Simulation summary

Cr2AlC(0001)/CuGaTe2(110) by r2SCAN+rVV10 => minimum atom–atom distance between film and substrate 2.38 Å, potential step due to the interface dipole 0.51 eV